Within r²SCAN, CuInSeS in I212121 is found to have a vibrational entropy at 50 K of 21.6 J/(mol K), a vibrational entropy at 100 K of 56.0 J/(mol K), a vibrational entropy at 200 K of 109.6 J/(mol K), a vibrational entropy at 298 K of 146.0 J/(mol K), a vibrational entropy at 600 K of 213.2 J/(mol K) and a vibrational entropy at 1000 K of 263.6 J/(mol K).
Within r²SCAN, MgRu4Sn6 in I-42m is found to have a ΔE_hull of 45 meV/atom, a cohesive energy per atom of 4.35 eV per atom, a density of states at the Fermi level of 0.48 per eV per atom, a bare linear specific-heat coefficient γb of 12.3 mJ/(mol K²), a density of 8.26 g/cm³ and a formation energy with SOC of -0.127 eV per atom.
Within PBEsol+DMFT, tetragonal Pt5Ni4 in I4/mmm is found to have a Sommerfeld coefficient γ of 79.389 mJ/(mol K²).
hexagonal MnNi5 in P-62m was studied in r²SCAN, where its ΔE_hull equals 61 meV/atom, its cohesive energy per atom equals 4.49 eV per atom, its density of states at the Fermi level equals 0.93 per eV per atom, its bare linear specific-heat coefficient γb equals 13.20 mJ/(mol K²) and its density equals 8.78 g/cm³.
Within a learned potential, harmonic, on a structure that the potential relaxed and DFT didn't, monoclinic AlTa3N6 in C2/m is found to have a first phononic band gap edge ratio from a machine-learned interatomic potential (upper/lower, 1 when there is no gap) of 1, an EZP (ML potential) of 78.4 meV/atom and a MLIP vibrational entropy S_vib at 298 K of 175 J/(mol K).
monoclinic Rh2IrZn in Cm was studied in r²SCAN, where its ΔE_hull equals 66 meV/atom, its cohesive energy per atom equals 5.03 eV per atom, its density of states at the Fermi level equals 0.97 per eV per atom, its bare linear specific-heat coefficient γb equals 9.16 mJ/(mol K²), its density equals 13.97 g/cm³ and its formation energy with SOC equals -0.171 eV per atom.
Within r2SCAN, harmonic, at constant volume, orthorhombic Ru2Si3 in Pbcn is found to have a r2SCAN harmonic phonon heat capacity at 298 K of 106.0 J/(mol K).
Within r²SCAN, melt-quenched amorphous Co-Hf-Nb-Si (19 at.% Hf, 16 at.% Nb and 5 at.% Si, balance Co) (remark: a learned potential made the glass) is found to have a S_vib(300 K) of 4.01 k_B per atom and a zero-point vibrational energy (ZPVE) of 32.3 meV/atom.
orthorhombic ZrAu2AsP in Pmmn was studied in PET-MAD, harmonic, on a structure that the potential relaxed and DFT didn't, where its first phononic band gap edge ratio from a machine-learned interatomic potential (upper/lower, 1 when there is no gap) equals 1.04, its EZP (ML potential) equals 27.6 meV/atom and its MLIP vibrational entropy S_vib at 298 K equals 191.5 J/(mol K).
Within r2SCAN+rVV10, monoclinic Pd2VTe3 in P2_1/m is found to have a ΔE_hull of 115 meV/atom, a cohesive energy per atom of 3.91 eV per atom, a density of states at the Fermi level of 0.53 per eV per atom, a bare linear specific-heat coefficient γb of 7.44 mJ/(mol K²), a density of 7.55 g/cm³ and a formation energy with SOC of -0.347 eV per atom.
triclinic Fe11O12 in P-1 was studied in r2SCAN+U, where its CV at 50 K equals 55 J/(mol K), its CV at 100 K equals 196 J/(mol K), its CV at 200 K equals 391 J/(mol K), its CV at 298 K equals 474 J/(mol K), its CV at 600 K equals 545 J/(mol K) and its CV at 1000 K equals 564 J/(mol K).
Within r2SCAN+rVV10, orthorhombic Ca4SbAsN in Cmcm is found to have a ΔE_hull of 101 meV/atom, a cohesive energy per atom of 4.01 eV per atom, a density of states at the Fermi level of 0.42 per eV per atom, a bare linear specific-heat coefficient γb of 7.00 mJ/(mol K²), a density of 3.60 g/cm³ and a formation energy with SOC of -1.222 eV per atom.
Within r²SCAN, orthorhombic MgAuZn4 in Cmcm is found to have a ΔE_hull of 68 meV/atom, a cohesive energy per atom of 1.98 eV per atom, a density of states at the Fermi level of 0.30 per eV per atom, a bare linear specific-heat coefficient γb of 4.20 mJ/(mol K²), a density of 8.26 g/cm³ and a formation energy with SOC of -0.152 eV per atom.
Within a learned potential, harmonic, on a structure that the potential relaxed and DFT didn't, monoclinic YTiRuO6 in P2/c is found to have a first phononic band gap edge ratio from a machine-learned interatomic potential (upper/lower, 1 when there is no gap) of 1, an EZP (ML potential) of 70.6 meV/atom and a MLIP vibrational entropy S_vib at 298 K of 161.1 J/(mol K).
Within r²SCAN, hexagonal ZrPtGa in P-62m is found to have a ΔE_hull of 9 meV/atom, a cohesive energy per atom of 5.81 eV per atom, a density of states at the Fermi level of 0.21 per eV per atom, a bare linear specific-heat coefficient γb of 1.50 mJ/(mol K²), a density of 11.2 g/cm³ and a formation energy with SOC of -1.069 eV per atom.
Within PBEsol+DMFT, a (0001) film of Co3Pd (about 8 Å thick, with W for the outermost Pd) is found to have a Sommerfeld coefficient γ of 63.80 mJ/(mol K²).